First-principles data

## Sn8As6SeS (Immm)
DFT-PBEsol results
volume of the conventional unit cell: 756.0 Å³
number of atoms in the cell: 32

## TaReSi (P-62m)
DFT (r2SCAN) results
volume of the conventional unit cell (Z = 3): 132.6 Å³

## CaUBr6 (C2/c)
r2SCAN+rVV10 results
volume of the conventional unit cell: 1131 Å³
number of atoms in the cell: 32

## Cs6P2Se5S (Cm)
DFT-PBEsol results
volume of the conventional unit cell: 995.2 Å³
number of formula units Z: 2

## CaScS2 (P4/mmm)
LAK results
volume of the conventional unit cell (4 atoms): 82.47 Å³
volume per atom: 20.62 Å³

## BaCdAlH (P4/nmm)
rev-vdW-DF2 results
volume of the conventional unit cell: 188.2 Å³
number of atoms in the cell: 8

## Au3In2Sn (R32)
DFT (r2SCAN) results
volume of the conventional unit cell (hexagonal axes): 405.7 Å³
number of atoms in the cell: 18

## IrSeTe (Pmn21)
PET-MAD-S 1.6 (machine-learned potential) results
volume of the conventional unit cell: 131.8 Å³
number of atoms in the cell: 6